First-principles data

At the PBEsol level, Y2Ga2Si2N in I4/mmm shows a volume of the conventional unit cell (Z = 2) of 250.6 Å³.
According to r2SCAN+rVV10, Hg2WO4 in C2/c has a cell volume of 446.0 Å³, a number of formula units Z of 4 and a volume per atom of 15.93 Å³.
According to PBEsol, the beryllium cadmium zinc selenide Be2CdZn2Se5 in I-4m2 has a unit-cell volume (Z = 2) of 422.8 Å³.
According to PBEsol, Zr2Cu2GeSiP2 in P-4m2 has a unit-cell volume of 120.2 Å³, a number of atoms in the cell of 8 and a volume per atom of 15.03 Å³.
At the SevenNet-l3i5+D3(BJ) (machine-learned potential) level, the cesium thallium fluoride CsTlF2 in C2/m shows a volume of the unit cell (Z = 4) of 407.0 Å³.
At the PET-MAD-S 1.6 (machine-learned potential) level, Cu2ZnSiSSe3 in P1 shows a conventional cell volume (8 atoms) of 162.3 Å³.
According to PBE, WS3 in P4/nmm has a conventional cell volume (Z = 2) of 264.3 Å³ and a volume per atom of 33.04 Å³.
At the PBEsol level, BaSr2Ca2O5 in C2/m shows a volume of the conventional unit cell of 325.0 Å³ and a number of formula units Z of 2.
At the PBE level, Ta2NbSbO10 in Pm shows a unit-cell volume of 198.2 Å³, a number of atoms in the cell of 14 and a volume per atom of 14.16 Å³.
According to r²SCAN, the manganese germanide Mn3Ge2 in R-3m has a cell volume V (hexagonal axes) of 452.4 Å³ and a number of formula units Z of 6.
At the HSE06 level, intermetallic LaY4Cu in P4/mmm shows a volume of the conventional unit cell (6 atoms) of 182.8 Å³.
According to LDA, ordered Cd0.5Mg0.5Se in P4/mmm has a cell volume (4 atoms) of 82.99 Å³ and a volume per atom of 20.75 Å³.
At the r²SCAN level, Ba2YNbO6 in Fm-3m shows a conventional cell volume of 605.5 Å³ and a number of formula units Z of 4.
According to PET-OMat-S+D3(BJ) (machine-learned potential), Co2SbAsS2 in P2_1 has a unit cell volume of 180.6 Å³ and a number of atoms in the cell of 12.
According to PET-OMat-S (machine-learned potential), intermetallic WAl12 in Im-3 has a cell volume (Z = 2) of 437.9 Å³.
According to PBEsol, CuYS2 in P-4m2 has a conventional cell volume of 89.69 Å³, a number of formula units Z of 1 and a volume per atom of 22.42 Å³.
At the PET-OMAD-S (machine-learned potential) level, ordered CaAl1.5Ga2.5 in P2 shows a cell volume V (10 atoms) of 199.8 Å³.
According to HISS, the yttrium molybdenum oxide Y3MoO6 in R-3 has a conventional cell volume (hexagonal axes) of 839.5 Å³, a number of formula units Z of 6 and a volume per atom of 13.99 Å³.
According to r2SCAN+rVV10, ZnInAlSe4 in I-4 has a cell volume of 356.4 Å³, a number of formula units Z of 2 and a volume per atom of 25.46 Å³.
At the r2SCAN+rVV10 level, LaRh2Ga2 in P4/nmm shows a unit cell volume (Z = 2) of 186.1 Å³ and a volume per atom of 18.61 Å³.
According to r²SCAN, intermetallic Y4Rh7Sn6 in Im-3m has a cell volume (Z = 2) of 666.7 Å³ and a volume per atom of 19.61 Å³.
According to r²SCAN, HoMgHO2 in R3m has a volume of the conventional unit cell (hexagonal axes, Z = 3) of 189.6 Å³.
At the PBEsol level, the hafnium zirconium nitride HfZrN2 in Pmmn shows a cell volume of 92.68 Å³ and a number of formula units Z of 2.
According to HSE12s, the zirconium zinc silicide Zr2Zn3Si in Pmm2 has a conventional cell volume (Z = 1) of 101.1 Å³ and a volume per atom of 16.85 Å³.
According to HSEsol, the indium selenide In3Se in R-3m has a cell volume V (hexagonal axes) of 307.1 Å³, a number of atoms in the cell of 12 and a volume per atom of 25.59 Å³.
According to r²SCAN, K2Pt(NO2)4Cl2 in P2_1/c has a cell volume (Z = 2) of 572.6 Å³.
At the MACE-MPA-0 (machine-learned potential) level, Sb5Se8 in F-43m shows a unit cell volume of 1715 Å³ and a number of formula units Z of 4.
At the r2SCAN+rVV10 level, K2PdBr3F3 in Fmm2 shows a conventional cell volume of 824.0 Å³, a number of atoms in the cell of 36 and a volume per atom of 22.89 Å³.
At the r2SCAN+D3(BJ) level, SrIrSi in P213 shows a unit cell volume (Z = 4) of 268.0 Å³.
According to optB88-vdW, cubic cadmium selenide in F-43m has a cell volume V of 235.1 Å³, a number of atoms in the cell of 8 and a volume per atom of 29.39 Å³.
At the HSE06 level, BeAg2GeTe4 in I-42m shows a unit cell volume (16 atoms) of 461.4 Å³.
According to r²SCAN, intermetallic TiW7PdBi in P4/nmm has a cell volume V (Z = 2) of 346.4 Å³.